Task: estimate the PET-OMat-S (machine-learned potential) result for Zr₄In₂CO (P-3m1, no. 164).
Answer: conventional cell volume (Z = 1) 145.0 Å³

Task: estimate the EAM (force field) result for the Mo-Pt-Pd-Ni compound MoPtPdNi (P4mm, no. 99) (remark: doubtful: it relaxed to a cell whose proportions differ from the given one's by over 8%).
Answer: conventional cell volume 56.79 Å³ and number of formula units Z 1

Task: estimate the vdW-DF-C09 result for MgSnN2 (P3m1).
Answer: conventional cell volume 57.94 Å³ and number of atoms in the cell 4

Task: estimate the r2SCAN meta-GGA result for NiAs-type platinum monobismuthide.
Answer: conventional cell volume 92.09 Å³, number of atoms in the cell 4 and volume per atom 23.02 Å³

Task: estimate the DFT (PBEsol) result for the W-Mo-Ir-Cu compound WMoIrCu (Pmmm, no. 47).
Answer: conventional cell volume (4 atoms) 56.29 Å³

Task: estimate the DFT (PBEsol) result for TiGeSi₄N₈ (Pm, no. 6).
Answer: conventional cell volume 158.2 Å³ and number of formula units Z 1

Q: What does r2SCAN meta-GGA give for KNb8O14 (Pbam)?
A: The conventional cell volume is 568.1 Å³ and the number of formula units Z is 2.

Task: estimate the SCAN+rVV10 result for Ca₂ZnTe₃ (calcium zinc telluride) (P-3m1, no. 164).
Answer: conventional cell volume (6 atoms) 175.0 Å³

Task: estimate the HSE06 hybrid DFT result for La₂Sn₂Te (lanthanum tin telluride) (R-3m, no. 166).
Answer: conventional cell volume (hexagonal axes) 482.3 Å³ and number of atoms in the cell 15

Task: estimate the DFT (PBEsol) result for NbW2Mo2 (Fmmm).
Answer: conventional cell volume 316.8 Å³ and number of atoms in the cell 20

Q: What does r2SCAN meta-GGA give for Ti₄Ge₂N₇ (R-3m, no. 166)?
A: The conventional cell volume (hexagonal axes) is 411.5 Å³ and the number of atoms in the cell is 39.

Q: What does PET-OMAD-S (machine-learned potential) give for B2 ruthenium monoaluminide?
A: The conventional cell volume is 26.31 Å³ and the number of atoms in the cell is 2.

Q: What does MEAM (force field) give for MnFe3 (P4/mmm)?
A: The conventional cell volume is 47.46 Å³, the number of formula units Z is 1 and the volume per atom is 11.87 Å³.

Task: estimate the r2SCAN meta-GGA result for RbCa(O₂)₃ (Pm-3, no. 200).
Answer: conventional cell volume 113.2 Å³ and number of atoms in the cell 8

Task: estimate the DFT-LDA result for the Hf-Ta-Nb compound HfTaNb (I4mm, no. 107).
Answer: conventional cell volume 110.6 Å³ and number of formula units Z 2

Q: What does r2SCAN+rVV10 give for Cr₂RuS₅ (chromium ruthenium sulfide) (Cm, no. 8)?
A: The conventional cell volume is 2597 Å³, the number of formula units Z is 20 and the volume per atom is 16.23 Å³.

Q: What does r2SCAN meta-GGA give for the La-Pd-Au-Al compound La₂PdAu₃Al₄ (P-4m2, no. 115)?
A: The conventional cell volume (10 atoms) is 205.1 Å³ and the volume per atom is 20.51 Å³.

Task: estimate the r2SCAN+rVV10 result for Mg₃Rh₂Sb₄ (magnesium rhodium antimonide) (R3, no. 146).
Answer: conventional cell volume (hexagonal axes, Z = 6) 1210 Å³

Q: What does r2SCAN meta-GGA give for Sc₂ZrN₃ (scandium zirconium nitride) (I4/mmm, no. 139)?
A: The conventional cell volume is 139.0 Å³ and the number of formula units Z is 2.

Task: estimate the HSE06 hybrid DFT result for La₄Lu₂O₉ (lanthanum lutetium oxide) (P-3m1, no. 164).
Answer: conventional cell volume (Z = 1) 227.4 Å³ and volume per atom 15.16 Å³

Q: What does r2SCAN meta-GGA give for LiBaCl₃ (lithium barium chloride) (R-3c, no. 167)?
A: The conventional cell volume (hexagonal axes) is 712.8 Å³ and the number of formula units Z is 6.

Q: What does DFT (PBE) give for the Ti-W-Cu compound Ti₃WCu₄ (I4mm, no. 107)?
A: The conventional cell volume is 228.7 Å³, the number of atoms in the cell is 16 and the volume per atom is 14.29 Å³.

Q: What does AM05 give for Mg4Se3S (Pm-3m)?
A: The conventional cell volume is 160.1 Å³ and the number of formula units Z is 1.

Q: What does r2SCAN meta-GGA give for the Ca-Zn-Al-Sn compound CaZn₂AlSn (F222, no. 22)?
A: The conventional cell volume is 415.1 Å³, the number of atoms in the cell is 20 and the volume per atom is 20.76 Å³.